DFT results

[r²SCAN] Na₂Mg(SO₄)₂·4H₂O (P2₁/c): bulk/shear modulus ratio = 1.66, longitudinal acoustic velocity = 5.48 km/s, transverse speed of sound = 3.17 km/s, vm = 3.51 km/s, ΘD = 489 K, glass limit of κ_lat = 1.4 W/m·K
[r²SCAN] Sr₂Bi₂O₂S₃ (C2/m): bulk/shear modulus ratio = 1.99, longitudinal acoustic velocity = 3.75 km/s, transverse speed of sound = 2.06 km/s, vm = 2.29 km/s, ΘD = 240 K, glass limit of κ_lat = 0.54 W/m·K